formula & symmetry & case & theory & (0001) out-of-plane strain [%] \\
\hline
HfPtSSe$_{3}$ & P3m1 & (0001) plane strained biaxially by +3% & HSE06+D3 & -2.773 \\
delafossite ScCuO$_{2}$ & R$\bar{3}$m & (0001) plane strained biaxially by +1.5% & HSE06 hybrid DFT & -0.756 \\
UHg$_{2}$ & P6/mmm & (0001) plane strained biaxially by +2.4% & DFT (PBEsol) & -1.624 \\
In3Ga2AsSb4 & R3m & -0.5% biaxial strain in the (0001) plane & r2SCAN meta-GGA & 0.267 \\